Simulation summary

Zr3Cu4Ga2 (C2/m) by r2SCAN meta-GGA -> number of electrons in occupied 4p states per Ga atom 2.8, centre of gravity of the occupied Ga 4p states with respect to the Fermi energy -2.55 eV